When monoclinic Pd$_2$Ag (space group C2/m, no. 12) is calculated with DFT (r2SCAN), the unscreened plasma energy of free electrons is 4.80 eV, the least unscreened plasma energy over polarisations is 4.24 eV, the lowest plasmon is 7.35 eV, the plasmonic quality −ε1/ε2 at 633 nm is 0.37, the sunlight absorbed by an opaque piece is 35 % and the daylight through a 10 nm film is 26 %.
We ran DFT (r2SCAN) on cubic Ta$_6$VPt (space group Pm$\bar{3}$, no. 200) and found that its states at the Fermi level per eV per atom of its element (Ta 5d) is 0.70, its states at the Fermi level per eV per atom of its element (V 3d) is 1.38 and its states at the Fermi level per eV per atom of its element (Pt 5d) is 0.25.
We ran DFT (r2SCAN) on rhombohedral Ba$_2$RhPdGa$_6$ (space group R$\bar{3}$m, no. 166) and found that its plasma frequency is 2.47 eV, its rms Fermi velocity is 3.75 ×10⁵ m/s, its resistivity times mean free path is 32.8 ×10⁻¹⁶ Ω m², its lowest plasma frequency is 2.28 eV, its highest plasma frequency is 2.56 eV and its resistivity times mean free path along best axis is 32.5 ×10⁻¹⁶ Ω m².
When triclinic Mn$_2$Fe$_7$Si$_3$ (space group P$\bar{1}$, no. 2) is calculated with DFT (r2SCAN), the largest atomic moment is 2.75 μB, the magnetisation is 1.87 T, the size of the spin polarisation at Fermi level is 6 % and the lead of parallel spins over the best other order is 13 meV per magnetic atom.
When monoclinic NiAuF$_6$ (space group C2/c, no. 15) is calculated with r2SCAN+U, the net moment is 0.12 μB per atom.
When orthorhombic ordered Nb$_2$Al$_{0.5}$Ga$_{0.5}$ (space group Cmmm, no. 65) is calculated with DFT (LDA), the computed band gap is 0.00 eV.
We ran DFT (PBEsol) on Y3SiN (space group Pm-3m) and found that its energy of formation is -1.06 eV per atom.
We ran PET-OMat-S (machine-learned potential) on tetragonal LaCuP$_2$ (space group I$\bar{4}$m2, no. 119) and found that its lowest optical phonon at the zone centre (negative if imaginary) is 87.15 cm⁻¹.
We ran DFT (r2SCAN) on tetragonal Fe$_5$B$_3$ (space group I4/mcm, no. 140) and found that its nearest neighbours (B–B) is 1.80 Å and its nearest neighbours (Fe–B) is 2.15 Å.
We ran hybrid DFT (HSE06) on triclinic Sn$_{15}$CH$_{64}$ (space group P1, no. 1) and found that its computed band gap with spin-orbit coupling is 6.12 eV.
When monoclinic BaAgInP$_2$ (space group C2/m, no. 12) is calculated with DFT (r2SCAN), the hole mass (harmonic mean over directions) is 0.563 m_e.
We ran r2SCAN+rVV10 shifted to the HSE06 gap on triclinic C$_{11}$H$_{15}$N$_3$O$_3$S (space group P$\bar{1}$, no. 2) and found that its refractive index at 589 nm (at 25° from c) is 1.65, its refractive index at 589 nm (at 54° from a) is 1.78 and its refractive index at 589 nm (at 44° from a) is 2.05.
When hexagonal SrZnSi (space group P$\bar{6}$m2, no. 187) is calculated with DFT (r2SCAN), the elastic constant C13 is 19.62 GPa, the elastic constant C33 is 95.17 GPa, the elastic constant C44 is 32.51 GPa, the Poisson's ratio (Hill average) is 0.197, the longitudinal speed of sound in a polycrystal is 5.140 km/s and the transverse speed of sound in a polycrystal is 3.158 km/s.
When a neutral N vacancy in Y3N2F3 (space group R-3m) is calculated with DFT (r2SCAN), the change of the net moment by a vacancy is 0.00 μB.
We ran DFT (r2SCAN) on monoclinic Y$_2$Rh$_2$Si (space group C2/c, no. 15) and found that its electrons per atom (filled shells, Y 4d) is 1.9, its band centre from the Fermi level (filled shells, Y 4d) is -2.54 eV, its electrons per atom (filled shells, Rh 4d) is 8.4, its band centre from the Fermi level (filled shells, Rh 4d) is -2.82 eV, its electrons per atom (filled shells, Si 3p) is 2.9 and its band centre from the Fermi level (filled shells, Si 3p) is -3.54 eV.
We ran hybrid DFT (HSE06) on cubic Mg$_4$Al$_6$O$_{13}$ (space group I$\bar{4}$3m, no. 217) and found that its computed band gap is 5.62 eV.
We ran DFT (r2SCAN) on tetragonal Ti$_3$NbMn$_2$ (space group P4/mmm, no. 123) and found that its resistivity times mean free path along worst axis is 19.7 ×10⁻¹⁶ Ω m² and its spin polarisation of current is -12 %.
When trigonal ordered Si$_{0.4375}$Ge$_{0.5625}$ (space group P3m1, no. 156) is calculated with DFT (r2SCAN), the lowest optical phonon at the zone centre (negative if imaginary) is 39.46 cm⁻¹.
We ran DFT (r2SCAN) on monoclinic Sc$_6$GeTe$_3$S$_2$ (space group C2/m, no. 12) and found that its states at the Fermi level per eV per atom of its element (Sc 3d) is 0.84, its states at the Fermi level per eV per atom of its element (Ge 4s) is 0.006, its states at the Fermi level per eV per atom of its element (Ge 4p) is 0.093, its states at the Fermi level per eV per atom of its element (Te 5s) is 0.005, its states at the Fermi level per eV per atom of its element (Te 5p) is 0.084 and its states at the Fermi level per eV per atom of its element (S 3p) is 0.036.
When orthorhombic Zr$_2$PtZn (space group Amm2, no. 38) is calculated with DFT (r2SCAN), the plasma frequency is 3.79 eV, the rms Fermi velocity is 3.60 ×10⁵ m/s, the resistivity times mean free path is 13.2 ×10⁻¹⁶ Ω m², the lowest plasma frequency is 3.23 eV, the highest plasma frequency is 4.54 eV and the resistivity times mean free path along best axis is 10.6 ×10⁻¹⁶ Ω m².
When triclinic La$_{10}$C$_4$I$_{15}$ (space group P$\bar{1}$, no. 2) is calculated with r2SCAN+rVV10, the states at the Fermi level per eV per atom of its element (La 5d) is 0.39, the states at the Fermi level per eV per atom of its element (La 4f) is 0.062, the states at the Fermi level per eV per atom of its element (C 2p) is 0.008 and the states at the Fermi level per eV per atom of its element (I 5p) is 0.038.
We ran r2SCAN+U on BaCrF7 (space group P21/c) and found that its computed whole band gap of the insulating spin is 2.48 eV.
When Mg5In2Ga2 (space group Cmce) is calculated with DFT (r2SCAN), the electrons per atom (filled shells, Ga 4p) is 3.3 and the band centre from the Fermi level (filled shells, Ga 4p) is -2.69 eV.
We ran DFT (r2SCAN) on CaIr2Zn4 (space group I4/mmm) and found that its states at the Fermi level per eV per atom of its element (Ca 3d) is 0.41, its states at the Fermi level per eV per atom of its element (Ir 5d) is 0.96 and its states at the Fermi level per eV per atom of its element (Zn 3d) is 0.017.
When tetragonal ordered CaPd$_2$Sn$_{0.5}$Si$_{1.5}$ (space group P$\bar{4}$m2, no. 115) is calculated with DFT (r2SCAN), the unscreened plasma energy of free electrons is 5.14 eV, the least unscreened plasma energy over polarisations is 3.22 eV, the lowest plasmon is 14.32 eV, the plasmonic quality −ε1/ε2 at 633 nm is 1.0, the sunlight absorbed by an opaque piece is 32 % and the daylight through a 10 nm film is 39 %.
When tetragonal TiFe$_3$Ni$_{12}$ (space group P4/mmm, no. 123) is calculated with DFT (r2SCAN), the states at the Fermi level per eV per atom of its element (Ti 3d) is 0.33, the states at the Fermi level per eV per atom of its element (Fe 3d) is 0.23 and the states at the Fermi level per eV per atom of its element (Ni 3d) is 0.62.
We ran DFT (r2SCAN) on LaAuSi3 (space group P2/m) and found that its mean Bader charge (La) is 1.52 e, its mean Bader charge (Au) is -1.18 e and its mean Bader charge (Si) is -0.11 e.
When a sulvanite-type Cu$_3$TaTe$_4$(110)/ilmenite-type CaSnO$_3$(01$\bar{1}$2) junction is calculated with r2SCAN+rVV10, the work of separation is 0.689 J/m², the shortest distance across is 1.88 Å and the interface dipole is 0.451 eV.
We ran DFT (r2SCAN) on SrAgInF6 (space group P42nm) (remark: has imaginary modes) and found that its electronic permittivity is 2.25, its ionic permittivity is 5.43, its refractive index is 1.50, its birefringence is 0.029, its reflectance below the gap is 0.040 and its electronic polarisability is 10.8 Å³ per formula unit.
When NiVCl6 (nickel vanadium chloride) (space group R3, rhombohedral) is calculated with r2SCAN+U, the bulk modulus is 14 GPa.
When Te vacancy in Bi2WO4(TeO3)2 (space group C2/c) is calculated with hybrid DFT (HSE06) (remark: further charges may be stable), the transition level above valence band (+2/+1) is 0.02 eV, the transition level below conduction band (+2/+1) is 3.89 eV, the transition level above valence band (+1/0) is 1.11 eV, the transition level below conduction band (+1/0) is 2.80 eV, the transition level above valence band (0/-4) is 1.72 eV and the transition level below conduction band (0/-4) is 2.18 eV.
We ran r2SCAN+rVV10 on MnInTiTe3 (space group P21/m) and found that its distance to the next valence band of its spin is 0.05 eV.